DFT results

When Ni2MnS6 in C2/m is calculated with r2SCAN+rVV10, the 44 component of the elastic stiffness tensor in Voigt notation is 56.5 GPa, the 55 component of the elastic stiffness tensor in Voigt notation is 11.4 GPa, the 66 component of the elastic stiffness tensor in Voigt notation is 7.7 GPa, the 15 component of the elastic stiffness tensor in Voigt notation is 0.0 GPa, the 25 component of the elastic stiffness tensor in Voigt notation is 4.1 GPa and the 35 component of the elastic stiffness tensor in Voigt notation is 20.9 GPa.
When Yb2FeC4 in Ibam, orthorhombic is calculated with r2SCAN, the 11 component of the elastic stiffness tensor in Voigt notation is 236 GPa, the 12 component of the elastic stiffness tensor in Voigt notation is 81.6 GPa, the 13 component of the elastic stiffness tensor in Voigt notation is 33.0 GPa, the 22 component of the elastic stiffness tensor in Voigt notation is 156 GPa, the 23 component of the elastic stiffness tensor in Voigt notation is 32.6 GPa and the 33 component of the elastic stiffness tensor in Voigt notation is 270 GPa.